Simulation summary

Compound  Space group  Theory  DOS at E_F [per eV per atom]
Hf3RhSi3  Cmcm  DFT (r2SCAN)  0.25
rhombohedral LaMgCu17  R3m  DFT (r2SCAN)  0.31
orthorhombic Ti2ZnN  Cmcm  DFT (r2SCAN)  0.52
monoclinic NiZr6N3  P21/m  DFT (r2SCAN)  0.48
orthorhombic La3In5  Cmcm  DFT (r2SCAN)  0.63
tetragonal Sc2FePdC  P4/mmm  DFT (r2SCAN)  0.67
orthorhombic La3Ag2Zn2Si4  Immm  DFT (r2SCAN)  0.48
triclinic C2H12FeN10O6  P-1  r2SCAN+rVV10  0.053
monoclinic La8CoRh2  C2/m  DFT (r2SCAN)  0.92
La2Pd3Ga4Sn  P-4m2  DFT (r2SCAN)  0.52
Zr3MnAl3Ge2  P-62m  DFT (r2SCAN)  0.40
hexagonal Y3Ir2PtSn3  P-62m  DFT (r2SCAN)  0.44
monoclinic La2Cu7Zn3  P2/m  DFT (r2SCAN)  0.55
cubic Fe15Pd  Pm-3m  DFT (r2SCAN)  0.66
orthorhombic Sc2MgNb  Cmmm  DFT (r2SCAN)  0.98
hexagonal Fe3Al2Ge  P63/mmc  DFT (r2SCAN)  0.33
monoclinic BaMg3Ag  P21/m  DFT (r2SCAN)  0.48
MgAu4Bi5  C2/m  r2SCAN+rVV10  0.31
monoclinic BaLa2Co3O9  Cm  r2SCAN+U  0.070
Sr2Ag6Zn3  R-3c  DFT (r2SCAN)  0.41
tetragonal Sc4AgAl3  I4/mmm  DFT (r2SCAN)  0.60
hexagonal Y3Mg3Cu2Ag  P-62m  DFT (r2SCAN)  0.81
triclinic Cu3OF5  P-1  DFT (r2SCAN)  0.15
orthorhombic WCr2Al  Imm2  DFT (r2SCAN)  0.032
orthorhombic CaPd3Ga5  Cmcm  DFT (r2SCAN)  0.29
monoclinic La3Pd2Au4  C2/m  DFT (r2SCAN)  0.63
BaPtIn5  P4/mmm  DFT (r2SCAN)  0.35
orthorhombic ScNi5Ge2  Immm  DFT (r2SCAN)  0.60
Ta5Fe3  P63/mcm  DFT (r2SCAN)  0.90
tetragonal HfRuPtGa  I-4m2  DFT (r2SCAN)  0.22
orthorhombic V12CrAl3  Pmmm  DFT (r2SCAN)  0.79
Tl2Cu3(AsF6)F6  R-3m  r2SCAN+U+rVV10  0.37